When Ca4P6N12S (space group I-43m) is calculated with r²SCAN shifted to the HSE06 gap, the photon energy hν at the 10 per micron onset of direct absorption is 6.09 eV, the direct absorption coefficient at 589 nm is 0.00 per μm and the limiting efficiency of a 0.5-micrometre-thick solar cell based on the direct absorption spectrum is 0.0 %. We ran r²SCAN+rVV10 shifted to the HSE06 gap on RbAgOsBr6 (space group C2) and found that its photon energy hν at the 10 per micron onset of direct absorption is 1.97 eV and its limiting efficiency of a 0.5-micrometre-thick solar cell based on the direct absorption spectrum is 30.0 %. When Ca3Y2Si3O12 (space group Ia-3d) is calculated with r²SCAN shifted to the HSE06 gap, the photon energy hν at the 10 per micron onset of direct absorption is 7.90 eV, the direct absorption coefficient at 589 nm is 0.00 per μm and the limiting efficiency of a 0.5-micrometre-thick solar cell based on the direct absorption spectrum is 0.0 %. We ran r²SCAN+rVV10 shifted to the HSE06 gap on Cs2RbIrBr6 (space group Fm-3m) and found that its photon energy hν at the 10 per micron onset of direct absorption is 4.88 eV, its direct absorption coefficient at 589 nm is 0.00 per μm and its limiting efficiency of a 0.5-micrometre-thick solar cell based on the direct absorption spectrum is 0.7 %. We ran r²SCAN shifted to the HSE06 gap on Li2NiH6 (space group Fm-3m) and found that its photon energy hν at the 10 per micron onset of direct absorption is 5.84 eV, its direct absorption coefficient at 589 nm is 0.00 per μm and its limiting efficiency of a 0.5-micrometre-thick solar cell based on the direct absorption spectrum is 0.0 %. We ran r²SCAN shifted to the HSE06 gap + SOC on CsXeF7 (space group P213) and found that its photon energy hν at the 10 per micron onset of direct absorption is 4.38 eV, its direct absorption coefficient at 589 nm is 0.00 per μm and its limiting efficiency of a 0.5-micrometre-thick solar cell based on the direct absorption spectrum is 0.0 %. We ran r²SCAN+rVV10 shifted to the HSE06 gap on Tl3TaS4 (space group I-43m) and found that its photon energy hν at the 10 per micron onset of direct absorption is 3.51 eV, its direct absorption coefficient at 589 nm is 0.00 per μm and its limiting efficiency of a 0.5-micrometre-thick solar cell based on the direct absorption spectrum is 1.6 %. We ran r²SCAN+U shifted to the HSE06 gap on Rb2LiVF6 (space group Fm-3m) and found that its photon energy hν at the 10 per micron onset of direct absorption is 7.37 eV, its direct absorption coefficient at 589 nm is 0.00 per μm and its limiting efficiency of a 0.5-micrometre-thick solar cell based on the direct absorption spectrum is 0.3 %. When Fr2KSmF6 (space group Fm-3m) is calculated with r²SCAN shifted to the HSE06 gap, the photon energy hν at the 10 per micron onset of direct absorption is 9.16 eV, the direct absorption coefficient at 589 nm is 0.00 per μm and the limiting efficiency of a 0.5-micrometre-thick solar cell based on the direct absorption spectrum is 0.0 %. When Fr2AgMoCl6 (space group Fm-3m) is calculated with r²SCAN+U+rVV10 shifted to the HSE06 gap, the photon energy hν at the 10 per micron onset of direct absorption is 3.71 eV, the direct absorption coefficient at 589 nm is 0.00 per μm and the limiting efficiency of a 0.5-micrometre-thick solar cell based on the direct absorption spectrum is 1.1 %. We ran r²SCAN+U shifted to the HSE06 gap on perovskite KVF3 (space group Pm-3m) and found that its photon energy hν at the 10 per micron onset of direct absorption is 5.83 eV, its direct absorption coefficient at 589 nm is 0.00 per μm and its limiting efficiency of a 0.5-micrometre-thick solar cell based on the direct absorption spectrum is 0.0 %. When Rb2Li2SrF7 (space group C2/m) is calculated with r²SCAN shifted to the HSE06 gap, the photon energy hν at the 10 per micron onset of direct absorption is 1.01 eV and the limiting efficiency of a 0.5-micrometre-thick solar cell based on the direct absorption spectrum is 27.5 %. When Fr2NaCmBr6 (space group Fm-3m) is calculated with r²SCAN+rVV10 shifted to the HSE06 gap, the photon energy hν at the 10 per micron onset of direct absorption is 6.25 eV, the direct absorption coefficient at 589 nm is 0.00 per μm and the limiting efficiency of a 0.5-micrometre-thick solar cell based on the direct absorption spectrum is 0.0 %. We ran r²SCAN shifted to the HSE06 gap on Sr4Sb6O19 (space group I23) and found that its photon energy hν at the 10 per micron onset of direct absorption is 5.43 eV, its direct absorption coefficient at 589 nm is 0.00 per μm and its limiting efficiency of a 0.5-micrometre-thick solar cell based on the direct absorption spectrum is 0.2 %. We ran r²SCAN+U+rVV10 shifted to the HSE06 gap on K2NaFeCl6 (space group Fm-3m) and found that its photon energy hν at the 10 per micron onset of direct absorption is 3.57 eV, its direct absorption coefficient at 589 nm is 0.00 per μm and its limiting efficiency of a 0.5-micrometre-thick solar cell based on the direct absorption spectrum is 2.3 %. When Ra2ScPaO6 (space group Fm-3m) is calculated with r²SCAN shifted to the HSE06 gap, the photon energy hν at the 10 per micron onset of direct absorption is 6.01 eV, the direct absorption coefficient at 589 nm is 0.00 per μm and the limiting efficiency of a 0.5-micrometre-thick solar cell based on the direct absorption spectrum is 0.0 %. When Li2NiH5 (space group Cmcm) is calculated with r²SCAN shifted to the HSE06 gap, the photon energy hν at the 10 per micron onset of direct absorption is 1.50 eV and the limiting efficiency of a 0.5-micrometre-thick solar cell based on the direct absorption spectrum is 28.5 %. We ran r²SCAN shifted to the HSE06 gap on Cs4CaHg3F12 (space group Im-3m) and found that its photon energy hν at the 10 per micron onset of direct absorption is 5.30 eV, its direct absorption coefficient at 589 nm is 0.00 per μm and its limiting efficiency of a 0.5-micrometre-thick solar cell based on the direct absorption spectrum is 0.0 %.